DFT results

Compound; Symmetry; Functional; Result
TlYFeCl6; C2; DFT-HSE06; size of the largest magnetic moment inside any iron atomic sphere 3.63 μB
tetragonal TiCrMg30O32; P4/mmm, tetragonal; DFT-HSE06; "size of the largest magnetic moment inside any chromium atomic sphere 3.17 μB; size of the largest magnetic moment inside any titanium atomic sphere 1.33 μB"
beta-RbMnCl3·2H2O; -; DFT-HSE06; size of the largest magnetic moment inside any manganese atomic sphere 4.28 μB
monoclinic Mn2CoO6; C2/m, monoclinic; DFT-HSE06; "size of the largest magnetic moment inside any manganese atomic sphere 2.68 μB; size of the largest magnetic moment inside any cobalt atomic sphere 1.11 μB"
MgVP2O7; C2; DFT-HSE06; size of the largest magnetic moment inside any vanadium atomic sphere 2.27 μB
orthorhombic FeLuNaO3; Cmcm, orthorhombic; DFT-HSE06; size of the largest magnetic moment inside any iron atomic sphere 3.08 μB
triclinic BaCu2P2O8; P-1, triclinic; DFT-HSE06; size of the largest magnetic moment inside any copper atomic sphere 0.77 μB
tetragonal CrBa2O3Cl; P4/nmm, tetragonal; DFT-HSE06; size of the largest magnetic moment inside any chromium atomic sphere 2.35 μB